Calculated properties

Compound, Symmetry, System, Functional, Remark, Result
monoclinic Y₂ZnO₄, C2/m, "Mg_Y, crystallographic site 4i, (x, y, z) = (0.11, 0, 0.45)", r²SCAN with HSE06 band edges, -, no-phonon line energy for electron trapping by the defect in charge state 0 3.45 eV; lattice relaxation energy for electron capture by the 0 charge state 1.47 eV; average phonon energy ⟨ħω⟩ for electron trapping at a defect of charge 0 56 meV; lower bound on the Huang–Rhys factor S for electron capture in charge state 0 26.3; classical barrier for electron capture by multiphonon emission at a center of charge 0 0.66 eV; luminescence band maximum for radiative capture of an electron by the defect with charge 0 1.98 eV
orthorhombic CaAl₄S₇, Pmn2₁, Al_Ca, r²SCAN with HSE06 band edges, -, no-phonon line energy for electron trapping by the defect in charge state +1 2.37 eV; lattice relaxation energy for electron capture by the +1 charge state 1.18 eV; average phonon energy ⟨ħω⟩ for electron trapping at a defect of charge +1 28 meV; lower bound on the Huang–Rhys factor S for electron capture in charge state +1 41.8; classical barrier for electron capture by multiphonon emission at a center of charge +1 0.30 eV; luminescence band maximum for radiative capture of an electron by the defect with charge +1 1.19 eV
cubic boron nitride, -, C_N, HSE, further charges may be stable, no-phonon line energy for electron trapping by the defect in charge state 0 4.69 eV; lattice relaxation energy for electron capture by the 0 charge state 0.68 eV; average phonon energy ⟨ħω⟩ for electron trapping at a defect of charge 0 138 meV; lower bound on the Huang–Rhys factor S for electron capture in charge state 0 4.9; classical barrier for electron capture by multiphonon emission at a center of charge 0 5.86 eV; luminescence band maximum for radiative capture of an electron by the defect with charge 0 4.01 eV
hexagonal SrCaP₂, P6̄2m, "Ge_P, Wyck. 2e, frac. coords [0, 0, 0.19]", r²SCAN+rVV10 with HSE06 band edges, -, ZPL position for hole capture by a center of charge -1 0.57 eV; reorganisation energy λ for hole capture by a centre of charge -1 0.21 eV; avg. phonon energy (h⁺ capture at q = -1) 29 meV; lower bound on the HR factor for hole capture at charge -1 7.4; crossing-point barrier for nonradiative multiphonon hole capture by the center in charge state -1 0.15 eV; vertical emission energy for radiative hole capture by the -1 state 0.36 eV
Ga4As3P, P-43m, V on Ga's site, r²SCAN with HSE06 band edges, -, ZPL position for hole capture by a center of charge -1 1.27 eV; reorganisation energy λ for hole capture by a centre of charge -1 0.16 eV; avg. phonon energy (h⁺ capture at q = -1) 23 meV; lower bound on the HR factor for hole capture at charge -1 6.8; crossing-point barrier for nonradiative multiphonon hole capture by the center in charge state -1 1.99 eV; vertical emission energy for radiative hole capture by the -1 state 1.11 eV
sulvanite Cu3NbTe4, P-43m, W on Nb's site, r²SCAN+rVV10 with HSE06 band edges, further charges may be stable, ZPL position for hole capture by a center of charge 0 1.08 eV; reorganisation energy λ for hole capture by a centre of charge 0 0.02 eV; vertical emission energy for radiative hole capture by the 0 state 1.06 eV; free-to-bound emission linewidth at 300 K (hole capture in charge state 0) 0.08 eV
MgSnN2, I-42d, C on N's site, r²SCAN with HSE06 band edges, -, ZPL position for hole capture by a center of charge -1 1.78 eV; reorganisation energy λ for hole capture by a centre of charge -1 0.42 eV; avg. phonon energy (h⁺ capture at q = -1) 51 meV; lower bound on the HR factor for hole capture at charge -1 8.3; crossing-point barrier for nonradiative multiphonon hole capture by the center in charge state -1 1.07 eV; vertical emission energy for radiative hole capture by the -1 state 1.35 eV
Ba2MgGe2O7, P-421m, Ni on Mg's site, r²SCAN with HSE06 band edges, -, no-phonon line energy for electron trapping by the defect in charge state +1 3.25 eV; lattice relaxation energy for electron capture by the +1 charge state 1.14 eV; average phonon energy ⟨ħω⟩ for electron trapping at a defect of charge +1 76 meV; lower bound on the Huang–Rhys factor S for electron capture in charge state +1 15.0; luminescence band maximum for radiative capture of an electron by the defect with charge +1 2.11 eV
rutile germanium(IV) oxide, P4₂/mnm, C_O, r²SCAN with HSE06 band edges, further charges may be stable, ZPL position for hole capture by a center of charge -1 2.15 eV; reorganisation energy λ for hole capture by a centre of charge -1 0.80 eV; avg. phonon energy (h⁺ capture at q = -1) 71 meV; lower bound on the HR factor for hole capture at charge -1 11.4; crossing-point barrier for nonradiative multiphonon hole capture by the center in charge state -1 0.57 eV; vertical emission energy for radiative hole capture by the -1 state 1.35 eV
beta-distrontium silicate, -, Al_Si, r²SCAN with HSE06 band edges, -, no-phonon line energy for electron trapping by the defect in charge state 0 4.97 eV; lattice relaxation energy for electron capture by the 0 charge state 1.45 eV; average phonon energy ⟨ħω⟩ for electron trapping at a defect of charge 0 57 meV; lower bound on the Huang–Rhys factor S for electron capture in charge state 0 25.4; classical barrier for electron capture by multiphonon emission at a center of charge 0 2.13 eV; luminescence band maximum for radiative capture of an electron by the defect with charge 0 3.52 eV
orthorhombic magnesium orthogermanate, Imma, Al_Ge, r²SCAN with HSE06 band edges, further charges may be stable, no-phonon line energy for electron trapping by the defect in charge state 0 3.13 eV; lattice relaxation energy for electron capture by the 0 charge state 1.28 eV; average phonon energy ⟨ħω⟩ for electron trapping at a defect of charge 0 66 meV; lower bound on the Huang–Rhys factor S for electron capture in charge state 0 19.2; classical barrier for electron capture by multiphonon emission at a center of charge 0 0.67 eV; luminescence band maximum for radiative capture of an electron by the defect with charge 0 1.85 eV
orthorhombic NaAgZnF₄, Imma, "V_F, crystallographic site 8i, (x, y, z) = (0.23, 0.25, 0.04)", r²SCAN with HSE06 band edges, -, ZPL position for hole capture by a center of charge -1 2.58 eV
rhombohedral LaSb₅O₁₂, R3̄m, "V_Sb, multiplicity 6, Wyckoff letter c, fractional position 0, 0, 0.35", r²SCAN with HSE06 band edges, -, no-phonon line energy for electron trapping by the defect in charge state 0 2.27 eV; lattice relaxation energy for electron capture by the 0 charge state 1.13 eV; average phonon energy ⟨ħω⟩ for electron trapping at a defect of charge 0 84 meV; classical barrier for electron capture by multiphonon emission at a center of charge 0 0.29 eV; luminescence band maximum for radiative capture of an electron by the defect with charge 0 1.14 eV; full width at half maximum of the emission band at 300 K for electron capture at charge 0 0.76 eV
clinopyroxene CaZnGe₂O₆, C2/c, Li_Zn, r²SCAN with HSE06 band edges, further charges may be stable, no-phonon line energy for electron trapping by the defect in charge state 0 3.52 eV; lattice relaxation energy for electron capture by the 0 charge state 1.43 eV; average phonon energy ⟨ħω⟩ for electron trapping at a defect of charge 0 55 meV; lower bound on the Huang–Rhys factor S for electron capture in charge state 0 25.8; classical barrier for electron capture by multiphonon emission at a center of charge 0 0.77 eV; luminescence band maximum for radiative capture of an electron by the defect with charge 0 2.09 eV
orthorhombic BaSiN₂, Cmce, Fe_Si, r²SCAN with HSE06 band edges, -, no-phonon line energy for electron trapping by the defect in charge state 0 2.59 eV; lattice relaxation energy for electron capture by the 0 charge state 0.74 eV; average phonon energy ⟨ħω⟩ for electron trapping at a defect of charge 0 81 meV; luminescence band maximum for radiative capture of an electron by the defect with charge 0 1.85 eV
sarabauite (CaSb₁₀O₁₀S₆), -, Eu_Ca, r²SCAN with HSE06 band edges, "The perfect crystal gains by a distortion that a defect or a carrier set off in another calculation, so it is probably unstable at 0 K, and these numbers are for the undistorted form", ZPL position for hole capture by a center of charge 0 1.27 eV; reorganisation energy λ for hole capture by a centre of charge 0 0.22 eV; avg. phonon energy (h⁺ capture at q = 0) 55 meV; lower bound on the HR factor for hole capture at charge 0 4.0; crossing-point barrier for nonradiative multiphonon hole capture by the center in charge state 0 1.26 eV; vertical emission energy for radiative hole capture by the 0 state 1.05 eV